Sr6Mg23In (Fm-3m, cubic) / r2SCAN, quasi-harmonic to first order / r2SCAN-calculated average linear thermal expansivity at T = 300 K: 17.8 10⁻⁶/K / r2SCAN average linear TEC in the range 300–1000 K: 18.5 10⁻⁶/K / r2SCAN Grüneisen parameter γ at 300 K: 1.11 / αV BT (300 K, r²SCAN): 1.57 MPa/K
ScTaN2 (P6_3/mmc, hexagonal) / r2SCAN, quasi-harmonic to first order / r2SCAN-calculated average linear thermal expansivity at T = 300 K: 5.4 10⁻⁶/K / r2SCAN average linear TEC in the range 300–1000 K: 6.69 10⁻⁶/K / r2SCAN Grüneisen parameter γ at 300 K: 1.66 / αV BT (300 K, r²SCAN): 4.63 MPa/K